Compound  Symmetry  System  Functional  Remark  Result
NbCo7  Fm-3m, no. 225  -  DFT-r2SCAN  -  ω_p 3.69 eV; r.m.s. Fermi speed 2.88 ×10⁵ m/s; ρ·λ 13.9 ×10⁻¹⁶ Ω m²; spin polarization P of the electric current -34 %
Y0.667In5.333WO12  R-3, no. 148  random solid solution  DFT-r2SCAN  -  avg. NN spacing (Y–O) 2.28 Å; avg. NN spacing (In–O) 2.20 Å
PZO  P21/m, no. 11  pressure: 12 GPa  DFT-PBEsol  -  calculated E_g^dir 2.793 eV
La2Rh3Si  R-3m, no. 166  -  DFT-r2SCAN  -  single-crystal elastic constant C11 213 GPa; single-crystal elastic constant C12 69.6 GPa; single-crystal elastic constant C13 97.4 GPa; single-crystal elastic constant C33 264 GPa; single-crystal elastic constant C44 15.1 GPa; single-crystal elastic constant C14 -1.8 GPa
Ti3MgC  Pm-3m, no. 221  -  DFT-r2SCAN  without LO-TO splitting  highest Γ-point phonon frequency 638 cm-1
BaAg3Ga  Imma  -  DFT-r2SCAN  -  small-sphere absorption in water over the 400–700 nm range 27 μm²/μm³; small-sphere absorption in water over the 700–1350 nm range 6.4 μm²/μm³
Ga7AlAs8 (110) surface  F-43m, no. 216  outermost layer Ga3AlAs4, subsurface Ga4As4, from the bulk band edges  DFT-r2SCAN  -  surface electron affinity χ 4.1 eV
PtSbSe  P213, no. 198  -  DFT-r2SCAN  -  CIELAB lightness 72; CIE a* -3; colour coordinate b* -2; chroma in the CIE L*a*b* colour space 3
Fm-3m PbSe(100) on P-3m1 HfS2(0001)  -  -  r2SCAN+rVV10  -  ideal work of separation (W_sep) 0.35 J m⁻²; minimum atom–atom distance between film and substrate 3.39 Å; interfacial dipole -0.57 eV
CsAgSe4 (001) surface  P212121, no. 19  thickness t = 13.9 Å  DFT-PBEsol  -  surface electron affinity χ 2.8 eV
InGaBi2 (101) surface  I-42d, no. 122  outermost layer half a plane of Bi, subsurface In  r2SCAN+rVV10  -  direction-averaged surface stress (tensile positive) 0.9 N/m
Ti5Ru3  P4/mmm, no. 123  -  r2SCAN, intrinsic part, bands filled at 300 K  -  collinear spin Hall conductivity from r2SCAN with spins parallel to the spin current 71 ħ/e S/cm; intrinsic spin Hall conductivity calculated with r²SCAN 72 ħ/e S/cm
Cd2ZnO3  Imm2  F on O's site, site 4d at 0 0.15 0.78  DFT-HSE06  further charges may be stable  (1+/0) defect level above the top of the valence band 1.25 eV; donor ionization energy (1+/0) 0.01 eV
AgAu2PS4  I222, no. 23  -  r2SCAN+rVV10  -  formation energy relative to the convex hull 40 meV per atom; energy of cohesion 3.47 eV/atom; crystallographic density D_x 6.40 g/cm^3; ΔH_f (incl. SOC) -0.125 eV/atom
Mg2Pt5CuB2  P4/mbm, no. 127  -  DFT-r2SCAN  -  CIELAB lightness 80; CIE a* -1; colour coordinate b* 7; chroma in the CIE L*a*b* colour space 7
Pb2HgSnSe4  R-3m  -  AM05  doubtful: the gap is so narrow that the bands may be inverted  hole effective mass (harmonic mean over directions) 0.290 m_e
Pnma Sr3GeO(100) deposited on F-43m zinc telluride (110)  -  -  r2SCAN+rVV10 with HSE06 band edges  -  valence band offset ΔE_v (positive if lower in ZnTe) 1.08 eV; conduction band offset ΔE_c (positive if lower in ZnTe) -0.30 eV
NiRhZnGe  I-4m2, no. 119  -  DFT-r2SCAN  -  unscreened Drude plasma energy 6.05 eV; lowest unscreened intraband plasma energy over electric-field directions 4.89 eV; ħω of the lowest plasmon 18.40 eV; solar absorptance at zero transmittance 41 %; visible light transmittance of a 10 nm film 27 %; width of the hyperbolic frequency range 0.00 eV
TlSi on amorphous Al2O3  -  -  DFT-r2SCAN  a learned potential made the glass  Φ_m of the separated electrode 3.720 eV; work of separation W_sep without relaxation 0.702 J m⁻²
Ca3Ni6Sn5  Immm, no. 71  -  DFT-r2SCAN  -  partial DOS of Ca 3d states at E_F per eV and Ca atom 0.29; partial DOS of Ni 3d states at E_F per eV and Ni atom 0.72; partial DOS of Sn 5s states at E_F per eV and Sn atom 0.054; partial DOS of Sn 5p states at E_F per eV and Sn atom 0.45
Ti3Rh5/AlGaN2(0001) contact  -  -  DFT-r2SCAN  -  areal energy density of the interface 1.83 J m⁻²
Hf3Zr3Sn2  Pmmm, no. 47  -  DFT-r2SCAN  -  unscreened Drude plasma energy 3.58 eV; lowest unscreened intraband plasma energy over electric-field directions 3.49 eV; ħω of the lowest plasmon 16.88 eV; LSPR quality factor −ε′/ε″ (λ = 633 nm) 0.37; solar absorptance at zero transmittance 40 %; visible light transmittance of a 10 nm film 30 %
La3RhNTe  P21/m  -  r2SCAN+rVV10  -  E_form -1.3 eV/atom
Nb2Ni3Ga  P63/mmc, no. 194  -  DFT-r2SCAN  -  unscreened Drude plasma energy 3.32 eV; lowest unscreened intraband plasma energy over electric-field directions 3.16 eV; ħω of the lowest plasmon 18.92 eV; LSPR quality factor −ε′/ε″ (λ = 633 nm) 0.06; solar absorptance at zero transmittance 37 %; visible light transmittance of a 10 nm film 16 %
Ag2PdF5  Immm, no. 71  -  r2SCAN shifted to the HSE06 gap  -  calculated E_onset − E_g 0.36 eV; direct absorption edge (α = 10 μm⁻¹) 2.79 eV; direct contribution to the absorption coefficient at 589 nm 0.00 per μm; photovoltaic efficiency limit of a 0.5 μm film from direct optical transitions 7.0 %
MoMn2Ni9  P4/mmm, no. 123  -  DFT-r2SCAN  -  calculated electronic band gap 0.0 eV
La2Ni4AgP3  P-4m2, no. 115  -  DFT-r2SCAN  -  volume per atom 16 A^3/atom
Cs2CoU3O12  R-3m  -  r2SCAN+U  -  uranium 5f occupation number per atom 2.4; normalized first moment of the occupied U 5f projected density of states about the VBM -2.01 eV; oxygen 2p occupation number per atom 4.6; normalized first moment of the occupied O 2p projected density of states about the VBM -2.22 eV
P4/nmm lanthanum copper oxyselenide (102) deposited on Pnma lanthanum yttrium oxide (100)  -  -  r2SCAN+rVV10 with HSE06 band edges  -  valence band offset ΔE_v (positive if lower in LaYO3) 2.55 eV; conduction band offset ΔE_c (positive if lower in LaYO3) -1.18 eV
HfCo2/AlGaN2(10-10) contact  -  -  DFT-r2SCAN  -  areal energy density of the interface 0.81 J m⁻²
TiIrPtGa  I-4m2, no. 119  -  DFT-r2SCAN  -  ε_2 at 3 eV excluding the intraband (Drude) term 25; ε_2 at 5 eV excluding the intraband (Drude) term 9.9
CsSrI3  Cmcm  -  r2SCAN shifted to the HSE06 gap with spin–orbit coupling  -  direct absorption edge (α = 1 μm⁻¹) 4.89 eV; calculated E_onset − E_g 0.42 eV; direct absorption edge (α = 10 μm⁻¹) 5.47 eV; direct contribution to the absorption coefficient at 589 nm 0.00 per μm; photovoltaic efficiency limit of a 0.5 μm film from direct optical transitions 0.0 %